Simulation summary

Formula & Symmetry & Functional & Result \\
\hline
1T-niobium(IV) telluride & - & rev-vdW-DF2 & volume of the unit cell 79.39 Å³; number of formula units Z 1; volume per atom 26.46 Å³ \\
triclinic C$_{8}$H$_{7}$CuIN$_{3}$ & P$\bar{1}$, triclinic & r²SCAN+rVV10 & cell volume (40 atoms) 444.4 Å³ \\
cubic Al$_{2}$WN$_{4}$ & Fd$\bar{3}$m, cubic & r²SCAN & unit cell volume (Z = 8) 563.4 Å³ \\
hexagonal CsCaScF$_{6}$ & P$\bar{6}$, hexagonal & PET-MAD-S 1.6 (machine-learned potential) & cell volume (Z = 1) 123.7 Å³; volume per atom 13.75 Å³ \\